{"compound": "Ra3Sc2O5I2", "space_group": "I4/mmm, tetragonal", "method": "HSE06+D3", "unit cell volume [Å³]": 505.7, "number of atoms in the cell": 24}
{"compound": "TaAl8 intermetallic", "space_group": "I4/mmm, tetragonal", "method": "PBEsol", "cell volume (Z = 2) [Å³]": 290.0}
{"compound": "In4AlN5 (indium aluminum nitride)", "space_group": "R-3m, rhombohedral", "method": "SevenNet-l3i5 (machine-learned potential)", "volume of the conventional unit cell (hexagonal axes) [Å³]": 363.7, "number of formula units Z": 3}
{"compound": "Ga2Al2P3Sb", "space_group": "C2, monoclinic", "method": "BEEF-vdW", "unit cell volume [Å³]": 368.2, "number of formula units Z": 2, "volume per atom [Å³]": 23.01}
{"compound": "InGa3Sb4 (indium gallium antimonide)", "space_group": "P-43m, cubic", "method": "PET-OMAD-S (machine-learned potential)", "unit-cell volume (8 atoms) [Å³]": 240.0}
{"compound": "AgCrRh2 intermetallic", "space_group": "P4/mmm, tetragonal", "method": "r2SCAN", "remark": "doubtful: a missing or small moment may come from starting with too little spin, or none", "cell volume V [Å³]": 56.15, "number of atoms in the cell": 4}
{"compound": "CdZnSiO4", "space_group": "Imma", "method": "PBEsol", "unit cell volume [Å³]": 307.4, "number of atoms in the cell": 28}
{"compound": "W3MoGeSi7", "space_group": "I4mm, tetragonal", "method": "PET-OMAD-S (machine-learned potential)", "unit cell volume [Å³]": 325.0, "number of atoms in the cell": 24}